At the phonons at Γ and the response to a field (r²SCAN) level, rhombohedral IrRhTiHfLi2GeSi [R3m] (temperature: 900, bands: hse06, carriers: holes, doping: 19) shows a DC dielectric constant specified in the AMSET settings of 27.5 and an effective phonon energy for polar optical scattering of 33 meV.

At the DFT-r2SCAN level, cubic Al5Bi3O12 [Ia-3d] shows an energy above hull (E_hull) of 59 meV atom⁻¹, an atomisation energy per atom of 5.46 eV/atom, a density of 6.86 g/cm3 and a ΔE_f with SOC of -2.437 eV/atom.

According to DFT-r2SCAN, a self-trapped hole (STH) in CaFe2O4-type La2BaO4 has an energy gain upon self-trapping of 0.44 eV, an energy level above the valence band maximum of 1.20 eV, a lattice deformation energy of 0.76 eV and a hopping barrier of 0.07 eV.

According to DFT-HSE06, NaV2O4 [Pmmn] has a calculated minimum direct energy gap of 1.46 eV.